DFT results

compound; space group; method; orbital moments (spins along b, Al) [μB]
FeCo4Al; C2/m; r2SCAN + SOC; -0.003